First-principles data

When chalcopyrite Ga0.5Al0.5N is calculated with r2SCAN, the cell volume (16 atoms) is 174.2 Å³.

When cadmium diiodide [P-3m1, #164] is calculated with r2SCAN+D3(BJ), the cell volume (24 atoms) is 868.9 Å³ and the volume per atom is 36.21 Å³.